Calculated properties

| crystal | symmetry | case | method | remark | result | expt. |
|---|---|---|---|---|---|---|
| MgAg₂In | #194 | - | r2SCAN meta-GGA | - | interband ε2 (3 eV) 10; interband ε2 (5 eV) 2.3 | - |
| Pd₄AuSn | #12 | [001] axis strained uniaxially by -0.75% | GGA-PBEsol | - | volume 15.7 Å³ per atom | - |
| lithium orthoniobate (Li₃NbO₄) | #31 | - | r2SCAN meta-GGA | - | electron mass (along c) 4.2 m_e; electron mass (along b) 7.0 m_e; electron mass (along a) 12 m_e | - |
| KLa2GaO5 | I4/mcm | - | r2SCAN meta-GGA | - | volume 15.2 Å³ per atom | - |
| C15 MgZn₂ | - | - | r2SCAN meta-GGA | - | mean Bader basin volume (Mg) 6.6 Å³; mean Bader basin volume (Zn) 20.8 Å³ | - |
| C2H6Hg | P21/c | at 0.5 GPa | r2SCAN+rVV10 | doubtful | hole mass (harmonic mean over directions) 2.420 m_e | - |
| TaNb2W3 | P2/m | - | r2SCAN meta-GGA | - | lattice constant a 2.802 Å; lattice constant b 4.551 Å; lattice constant c 7.885 Å; density 15.16 g/cm³; mean distance to the nearest neighbour 2.784 Å; mean distance from W to its 8 nearest neighbours 2.792 Å | - |
| Hf₂Ti₃Si₄ | #14 | O at an interstitial site (Oᵢ) | r2SCAN meta-GGA | - | binding energy of one added O atom 2.71 eV; volume that one added O atom takes up 8.8 Å³; change of the cell's net moment with one O atom added 0.00 μB | - |
| germanium selenide (GeSe) | #63 | - | r2SCAN+rVV10 | - | exfoliation energy 28.0 meV/Å²; exfoliation energy without the dispersion term 10.8 meV/Å² | - |
| LaAgOTe | #129 | La-on-Ag antisite (La_{Ag}) | r2SCAN with HSE06 band edges | - | emission width at 300 K (hole capture at charge +1) 0.35 eV | - |
| Mg₅NiPd₄ | #123 | - | r2SCAN meta-GGA | - | elastic constant (C11) 146 GPa; elastic constant (C12) 69.1 GPa; elastic constant (C13) 94.6 GPa; elastic constant (C33) 124 GPa; elastic constant (C44) 69.0 GPa; elastic constant (C66) 53.2 GPa | - |
| fingerite (Cu₁₁V₆O₂₆) | - | gap: own, wavelength: 248, period: 100, width: 30, height: 150 | r2SCAN+U, with independent particles | - | film's refractive index n at 248 nm 2.40; film's extinction coefficient k at 248 nm 1.14 | - |
| BaLaCuTeSeS | #62 | - | r2SCAN+rVV10 | - | field gradient Vzz (Ba) 3.95 ×10²¹ V/m²; field gradient's asymmetry (Ba) 0.69; quadrupole coupling size (Ba) 22.5 MHz; highest NQR line (Ba) 12.1 MHz; field gradient Vzz (La) 6.14 ×10²¹ V/m²; field gradient's asymmetry (La) 0.68 | - |
| RbTl₂PaF₈ | #119 | - | r2SCAN meta-GGA | - | energy above hull 5 meV/atom; cohesive energy 4.77 eV/atom; density 6.27 g/cm³; formation energy with spin-orbit coupling -3.223 eV/atom | - |
| nickel selenide (NiSe) | #164 | - | r2SCAN+rVV10 | - | energy of formation -0.27 eV per atom | NiSe (phase not stated): formation enthalpy = -74.9 kJ/mol (298 K) |
| SrLaPd₅Ge₂ | #123 | - | r2SCAN meta-GGA | - | interband ε2 (0.5 eV) 37; interband ε2 (0.75 eV) 20; interband ε2 (1 eV) 17; interband ε2 (1.25 eV) 20; interband ε2 (1.5 eV) 17; interband ε2 (2 eV) 13 | - |